DFT results

formula & space group & system & experiment & functional & remark & result \\
\hline
ordered Mg$_{0.2}$Cd$_{0.8}$S(210) slab & I$\bar{4}$, No. 82 & outermost layer MgCd$_{4}$S$_{5}$, subsurface MgCd$_{4}$S$_{5}$, from the bulk band edges & - & HSE06 & - & surface electron affinity (EA) 4.14 eV \\
Ag$_{2}$HgSnS$_{4}$(101) slab & I$\bar{4}$2m, No. 121 & outermost layer a half-occupied layer of Hg, subsurface S, from the bulk band edges & - & r²SCAN+rVV10 & - & surface electron affinity (EA) 5.34 eV \\
SrMn(CO$_{3}$)$_{2}$(0001) slab & R$\bar{3}$, No. 148 & outermost layer a half-occupied layer of Mn, subsurface CO$_{3}$, from the bulk band edges & - & r²SCAN+U & - & surface electron affinity (EA) 0.28 eV \\
WMo3S8 & P-6m2 & (0001) surface, ending in S over W, from the bulk band edges & - & HSE06 & - & surface electron affinity (EA) 4.20 eV \\
ordered Ba$_{0.8}$Ca$_{0.2}$Te & - & thin film exposing the (11$\bar{2}$0) face, ~10 Å thick ({110} of the parent cubic lattice), outermost Ba replaced by Pb & - & HISS & - & electron affinity (EA) 4.15 eV \\
KBaHgSb(110) slab & F$\bar{4}$3m, No. 216 & slab thickness = 8.7 Å & - & PBEsol & - & surface electron affinity (EA) 2.57 eV \\
Al$_{2}$GeSe(101) slab & I$\bar{4}$2d, No. 122 & outermost layer a half-occupied layer of Al, subsurface Se, from the bulk band edges & - & HSE06 & - & surface electron affinity (EA) 3.44 eV \\
ZrP2O6F2 & P-3m1 & sheet, 2 layers & - & HSEsol & - & surface electron affinity (EA) 3.22 eV \\
potassium hexachlorocadmate (K$_{4}$CdCl$_{6}$) & R$\bar{3}$c, No. 167 & (10$\bar{1}$1)-oriented surface, outermost layer Cl, subsurface 2 K, from the bulk band edges & - & HSE06 & - & surface electron affinity (EA) 1.28 eV \\
ordered Hg$_{0.4}$Zn$_{0.6}$Se(100) slab & Imm2, No. 44 & slab thickness = 6.2 Å & - & HSE06 & - & surface electron affinity (EA) 3.92 eV \\
Ba3AgUS6 & R-3c & (11-20) surface, ending in 2 Ba over 2 S, from the bulk band edges & - & r²SCAN+rVV10 & - & surface electron affinity (EA) 2.31 eV \\
scheelite-type CaMoO4 & I41/a & (001) surface, 5.7 Å film & - & LDA & - & surface electron affinity (EA) 4.09 eV \\
ordered Ge$_{0.3125}$Si$_{0.6875}$(100) slab & Cm, No. 8 & outermost layer Ge$_{2}$Si$_{2}$, subsurface GeSi$_{3}$ and Ge$_{2}$Si$_{2}$, from the bulk band edges & - & r²SCAN & - & surface electron affinity (EA) 4.17 eV \\
SnSe$_{5}$(001) slab & C2/m, No. 12 & outermost layer Se, subsurface Sn, from the bulk band edges & - & r²SCAN+rVV10 & - & surface electron affinity (EA) 5.77 eV \\
ScInF6 & R-3 & (10-14) surface, ending in 2 F over ScInF2, from the bulk band edges & - & HSE06 & - & surface electron affinity (EA) 4.61 eV \\
MgZnSnF6 & P312 & (10-11) surface, ending in F over F and Mg, from the bulk band edges & - & r²SCAN & - & surface electron affinity (EA) 2.86 eV \\
Rb2KRhF6 & Fm-3m & (110) surface, 9.4 Å film & - & HSE06 & - & surface electron affinity (EA) 1.84 eV \\
C$_{10}$H$_{8}$CoN$_{6}$O$_{4}$S$_{2}$(011) slab & P$\bar{1}$, No. 2 & outermost layer a half-occupied layer of S, subsurface a half-occupied layer of CN, a half-occupied layer of Co, a half-occupied layer of CN, a half-occupied layer of S and HO, from the bulk band edges & - & r²SCAN+rVV10 & - & surface electron affinity (EA) 4.55 eV \\
SnHgSe$_{2}$ & - & 2D form & - & r²SCAN+rVV10 & doubtful & electron affinity (EA) 4.36 eV \\
potassium aurate (KAuO$_{2}$) & Pmmm, No. 47 & (001)-oriented surface, outermost layer a half-occupied layer of K, subsurface O, from the bulk band edges & - & HSE06 & - & surface electron affinity (EA) -0.08 eV \\
Cu$_{2}$MgGeSe$_{4}$(001) slab & I$\bar{4}$2m, No. 121 & outermost layer a half-occupied layer of Cu, subsurface 2 Se, from the bulk band edges & - & HSE06 & - & surface electron affinity (EA) 4.15 eV \\
K$_{2}$CdPb(100) slab & Cmcm, No. 63 & outermost layer K, subsurface CdPb, from the bulk band edges & - & r²SCAN & - & surface electron affinity (EA) 1.89 eV \\
orthorhombic ruthenium sesquisilicide(100) slab & - & outermost layer a half-occupied layer of Si, subsurface Si and Ru, from the bulk band edges & - & r²SCAN & - & surface electron affinity (EA) 4.26 eV \\
MgCdZn$_{4}$O$_{6}$(100) slab & C2/m, No. 12 & slab thickness = 13.0 Å & - & HLE16 & - & surface electron affinity (EA) 4.46 eV \\
hexagonal WSi2 & P6222 & (10-10) surface, ending in 2 Si over Si, from the bulk band edges & - & HSE06 & - & surface electron affinity (EA) 4.10 eV \\
ordered Mg$_{0.5}$Cd$_{0.5}$Te(110) slab & I$\bar{4}$2d, No. 122 & outermost layer MgCdTe$_{2}$, subsurface MgCdTe$_{2}$, from the bulk band edges & - & HSE06 & - & surface electron affinity (EA) 3.64 eV \\
Y$_{4}$TiO$_{4}$Se$_{4}$(20$\bar{1}$) slab & C2/m, No. 12 & outermost layer Se, subsurface Y, from the bulk band edges & - & r²SCAN & - & surface electron affinity (EA) 5.22 eV \\
PZT 25/75 (Pb$_{4}$ZrTi$_{3}$O$_{12}$) & I4mm, No. 107 & (110)-oriented surface, outermost layer a half-occupied layer of O, subsurface Pb$_{2}$ZrTiO$_{2}$, from the bulk band edges & - & r²SCAN & - & surface electron affinity (EA) 3.01 eV \\
monoclinic palladium diselenide(100) slab & - & outermost layer Se, subsurface Pd, from the bulk band edges & PdSe2 (Pbca): surface electron affinity = 4.35 eV (nanostructure, 10.5 nm thick nanosheet) & r²SCAN & - & surface electron affinity (EA) 5.60 eV \\
cubic rubidium manganese trichloride(100) slab & - & outermost layer a half-occupied layer of RbCl, subsurface MnCl$_{2}$, from the bulk band edges & - & HSE06 & - & surface electron affinity (EA) 1.50 eV \\
BaAl2Se4 & Cccm & (010) surface, ending in half a plane of Ba over Se, from the bulk band edges & - & r²SCAN+rVV10 & - & surface electron affinity (EA) 0.88 eV \\
Ba$_{2}$YInSe$_{5}$(010) slab & Cmc2$_{1}$, No. 36 & outermost layer Se, subsurface InSe, from the bulk band edges & - & HSE06 & - & surface electron affinity (EA) 4.26 eV \\